Calculated properties

Q: What does r²SCAN give for the (101) surface plane of Nb₃Si (space group I-4, #82) (terminated by Nb over Nb and Si and, on the other side, terminated by Nb over Si)?
A: The surface energy γ̄ (mean of top and bottom surfaces) is 2.42 J/m2 and the tensile surface stress averaged over both faces and all in-plane directions is 1.7 N/m.

Task: estimate the r²SCAN result for SnAuV₆ (space group Pm-3, #200).
Answer: average QTAIM charge of V 0.54 e, average QTAIM charge of Au -1.97 e and average QTAIM charge of Sn -1.30 e

Q: What does HSE give for AlGaIn₂As₄ (space group R3m, #160)?
A: The calculated minimum direct band gap is 0.746 eV.

Task: estimate the HSE result for Ta₂TiSr₃O₉ (space group C2/m, #12).
Answer: calculated E_gap 0.00 eV

Q: What does r²SCAN give for RuLi₃O₄ (space group P2/c, #13) (at 300 K)?
A: The cutoff frequency for 50% of the phonon heat transport in 100 nm grains is 91 cm-1 and the cutoff frequency for 90% of the phonon heat transport in 100 nm grains is 387 cm-1.

Task: estimate the SevenNet-l3i5 (machine-learned potential) result for Ta₄Li₃KO₁₂ (space group Im-3, #204).
Answer: cell volume per atom 11.4 Å^3/atom

Task: estimate the r2SCAN + spin-orbit coupling result for BaLi₂GeSeS₃ (space group Cm, #8).
Answer: SOC-corrected r2SCAN band gap 2.33 eV

Q: What does r²SCAN give for TaBaF₇ (space group Pa-3, #205)?
A: The E_above_hull is 0.0 meV per atom, the cohesive energy is 5.64 eV atom⁻¹, the ρ_calc is 6.16 g/cm³ and the ΔHf (incl. SOC) is -3.849 eV atom⁻¹.

Q: What does r2SCAN+rVV10 give for Tl3Ce2VSe6 (space group C2/m)?
A: The n(Tl 6s) per atom summed over filled states is 1.9, the EF-referenced center of mass of the occupied Tl 6s partial DOS is -4.94 eV, the n(Tl 6p) per atom summed over filled states is 1.0 and the n(Ce 5d) per atom summed over filled states is 1.9.

Task: estimate the r²SCAN result for Zn₇CuBa₂ (space group P-4m2, #115).
Answer: width of the hyperbolic frequency range 0.00 eV and absorptive part ε2 of the interband dielectric function averaged from 800 to 2500 nm 39

Q: What does HSE06 + spin-orbit coupling give for conduction-band electrons in In₂MgTe₄ (space group I-4, #82)?
A: The S at carrier concentration 1e+18 cm⁻³ and T = 900 K is -577 uV/K, the S at carrier concentration 1e+19 cm⁻³ and T = 900 K is -387 uV/K, the S at carrier concentration 1e+20 cm⁻³ and T = 900 K is -236 uV/K and the S at carrier concentration 1e+21 cm⁻³ and T = 900 K is -121 uV/K.

Q: What does HSE06 + spin-orbit coupling give for cubic SnMg₂?
A: The S_undoped(300 K) is -48 uV/K, the S_undoped(600 K) is -45 uV/K and the S_undoped(900 K) is -50 uV/K.